compound & space group & case & method & remark & result \\
\hline
Ru$_3$RhAl$_4$ & I4/mmm & - & r²SCAN & - & unscreened plasma energy of the conduction electrons 6.51 eV; smallest eigenvalue of the unscreened plasma frequency tensor 6.23 eV; lowest plasmon excitation energy 23.24 eV; LSPR quality factor −ε′/ε″ (λ = 633 nm) 0.05; α$_s$ (opaque sample) 37 %; daylight transmission at 10 nm thickness 50 % \\
Hf$_6$ZrTi$_2$ & P6/mmm & - & r²SCAN & - & formation enthalpy 0.0 eV atom⁻¹ \\
Ti$_5$Ru$_4$Pd & P4/mmm & - & r²SCAN & - & ρλ product along the least favorable axis 18.4 ×10⁻¹⁶ Ω m² \\
Y$_2$ZnO$_4$ & C2/m & antisite Y on the Zn sublattice ($\mathrm{Y_{Zn}}$) & r2SCAN with HSE06 band edges & - & number of unpaired electrons in the +1 charge state 0.00; number of unpaired electrons in the -1 charge state 0.00; number of unpaired electrons in the -2 charge state 1; number of unpaired electrons in the -3 charge state 0.00 \\
B4CeFe4 & P42/n & - & r²SCAN & - & Ce 5d orbital occupancy per atom 2.4; occupied Ce 5d band center relative to the Fermi level -3.44 eV; Ce 4f orbital occupancy per atom 1.1; occupied Ce 4f band center relative to the Fermi level -0.74 eV; Fe 3d orbital occupancy per atom 6.8; occupied Fe 3d band center relative to the Fermi level -2.46 eV \\
Cd(C$_2$H$_6$OS)$_2$(SCN)$_2$ & P$\bar{1}$ & - & r2SCAN+rVV10 and r2SCAN & - & electron polaron coupling constant α 5.63; average LO phonon energy 24 meV \\
YP$_5$ & P2$_1$/m & - & r²SCAN & - & calculated direct gap E$_g$^dir 0.98 eV \\
C$_{13}$H$_{19}$NO$_3$ & P$\bar{1}$ & - & r2SCAN+rVV10 & - & C 2p orbital occupancy per atom 2.8; carbon 2p band centre (filled states only, valence band top at zero) -4.98 eV; H 1s orbital occupancy per atom 0.7; hydrogen 1s band centre (filled states only, valence band top at zero) -5.50 eV; O 2p orbital occupancy per atom 4.7; oxygen 2p band centre (filled states only, valence band top at zero) -4.62 eV \\
TiRu$_3$O$_8$ & Immm & at 300 K & r²SCAN & metallic, and in good metals electrons carry most of the heat; the lattice part leaves out scattering by electrons, so may be too high & lattice contribution to the thermal conductivity 18 W/(m K); κ$_L$ (isotopically pure) 18 W/(m K); lattice thermal conductivity including grain-boundary scattering (100 nm grains) 10 W/(m K); thermal diffusivity of the lattice 6.2 mm²/s; isochoric heat capacity per unit volume 2.90 MJ/(m³ K); anharmonic phonon linewidth as a percentage of phonon frequency (weighted by heat capacity) 1.3 \\
Na$_2$LiBiI$_6$ & R3 & - & r2SCAN+rVV10 & - & ⟨V$_{Bader}$⟩(Na) 9.8 Å³; ⟨V$_{Bader}$⟩(Li) 4.4 Å³; ⟨V$_{Bader}$⟩(Bi) 24.3 Å³; ⟨V$_{Bader}$⟩(I) 52.8 Å³ \\
Ni8Al2As & Immm & - & r²SCAN & - & ρλ product along the least favorable axis 20.7 ×10⁻¹⁶ Ω m² \\
YCuSe$_2$ & C2/m & Zr substituting for Y ($\mathrm{Zr_{Y}}$) & DD-RSH-CAM & - & donor level (0/+) above E$_v$ 1.49 eV; donor level (0/+) below E$_c$ 0.76 eV; acceptor level (-/0) above E$_v$ 2.13 eV; acceptor level (-/0) below E$_c$ 0.12 eV \\
Mg$_2$MnO$_3$ & P$\bar{3}$m1 & - & r2SCAN+U & - & 11 component of the elastic stiffness tensor in Voigt notation 311 GPa; 12 component of the elastic stiffness tensor in Voigt notation 88.8 GPa; 13 component of the elastic stiffness tensor in Voigt notation 82.8 GPa; 33 component of the elastic stiffness tensor in Voigt notation 342 GPa; 44 component of the elastic stiffness tensor in Voigt notation 94.0 GPa; 14 component of the elastic stiffness tensor in Voigt notation -16.5 GPa \\
Cs$_2$KRhF$_6$ & Fm$\bar{3}$m & - & HSE06 & - & formation enthalpy -2.6 eV atom⁻¹ \\
Sn2BiNbO6 & R3 & - & PBEsol+U+SOC & - & calculated smallest direct gap 2.229 eV \\
C$_5$H$_7$N$_3$O$_4$ & P$\bar{1}$ & - & r2SCAN+rVV10 & - & C 2p orbital occupancy per atom 2.6; carbon 2p band centre (filled states only, valence band top at zero) -4.17 eV; H 1s orbital occupancy per atom 0.6; hydrogen 1s band centre (filled states only, valence band top at zero) -5.21 eV; O 2p orbital occupancy per atom 4.5; oxygen 2p band centre (filled states only, valence band top at zero) -2.79 eV \\